First-principles data

1. Li2MgZnH6 (Fm-3m): PET-OMat-S (machine-learned potential) volume of the conventional unit cell 397.0 Å³, number of formula units Z 4, volume per atom 9.926 Å³